First-principles data

When Cs3KLi2Ga2F12 (P-4m2) is calculated with r2SCAN, the mass density is 4.48 g cm⁻³, the energy above the convex hull of competing phases is 45 meV/atom and the E_coh is 4.16 eV/atom.